First-principles data

* Ag2InGeS4 (I-4): r2SCAN meta-GGA average volume per atom 24 Å³ per atom